First-principles data

tetragonal BaAu₂Si (I-42d)
functional: DFT (r2SCAN)
conventional cell volume: 466.7 Å³
number of atoms in the cell: 16